* Zn6VO16P3 in P1, no. 1: r²SCAN bulk modulus 35 GPa
* NaNiIO6 in P312: the Bethe-Salpeter equation for an X-ray absorption spectrum (on r²SCAN's bands) cross-section at the first peak of the O K edge by the Bethe-Salpeter equation 1.91 Mb
* ordered SnTe0.2S0.8 in C2/m, no. 12: HSE06 + SOC undoped conductivity over relaxation time (best conducting, 600 K) 4.4 ×10¹⁸ per Ω m s, undoped conductivity over relaxation time (best conducting, 900 K) 8.4 ×10¹⁸ per Ω m s, undoped conductivity over relaxation time (second, 600 K) 3.7 ×10¹⁸ per Ω m s, undoped conductivity over relaxation time (second, 900 K) 7.3 ×10¹⁸ per Ω m s
* U4Os7Be6 in Im-3m: r²SCAN formation energy -0.16 eV per atom
* C24H14O4 in P-1: r²SCAN+rVV10 electron density of states mass 6.0 m_e, effective density of conduction states at 300 K 3.7e+20 per cm³, distance to the next conduction band 0.21 eV, hole mass 10 m_e, hole density of states mass 7.7 m_e, effective density of valence states at 300 K 5.4e+20 per cm³
* BaIn2GaSn in Imm2: r²SCAN permittivity at 633 nm (ε1) 1.8, permittivity at 633 nm (ε2) 26
* Mo2WB6 (molybdenum tungsten boride) in R-3m, no. 166: GGA-PBEsol (remark: doubtful: the cells may differ in a second way, such as a distortion that only some of them made, so their differences needn't come from the stated change) highest zone-centre vibration of the computed cell 899.3 cm⁻¹
* Mn2BO3F in Pnma, no. 62: r²SCAN+U and HSE06 highest polar longitudinal frequency 1390 cm-1
* intermetallic YbZnPb in P6_3mc, no. 186, holes: r²SCAN + SOC (remark: The undoped crystal's own electrons and holes change the coefficient by 10 μV/K or more up to 10²¹ per cm³ at 300 K, up to 10²¹ at 600 K and up to 10²¹ at 900 K, and the second set's often at heavier doping and lower temperature too. Those values, of which some even have their sign reversed, hang on the overlap, and on giving electrons and holes the same relaxation time. r2SCAN can close a real gap) Seebeck coefficient at 300 K (doping 1e+18 per cm³) -57 μV/K, Seebeck coefficient at 300 K (doping 1e+19 per cm³) -57 μV/K, Seebeck coefficient at 300 K (doping 1e+20 per cm³) -58 μV/K, Seebeck coefficient at 300 K (doping 1e+21 per cm³) -68 μV/K
* GaZnPS in Pmm2, no. 25: HSE calculated least direct gap 1.80 eV, density 4.04 g/cm³, energy above competing phases 94 meV/atom
* Ag2Zn3F8 (silver zinc fluoride) in C2/m, no. 12, Zn self-interstitial, in the growth that favours it most: r²SCAN with HSE06 band edges (remark: further charges may be stable) formation energy with Fermi level at valence band top (charge 0) 3.79 eV
* KBaAs in F-43m: AFQMC bulk modulus 24 GPa
* LaTaGe in P4/nmm: GGA-PBEsol (remark: without LO-TO splitting) highest zone-center phonon 220 cm⁻¹
* intermetallic SrIrIn3Ga in Pmma, no. 51: r²SCAN states at Fermi level with spin-orbit coupling 0.20 per eV per atom
* GeAsP in C2, no. 5, at 300 K: r²SCAN+rVV10 median speed (heat carriers along the best direction) 2.6 km/s, median lifetime (heat carriers along the best direction) 83 ps
* anatase titanium dioxide in I4_1/amd, no. 141, substitutional Y on the Ti site: HSE (remark: shallow levels aren't counted) lowest stable charge -1 e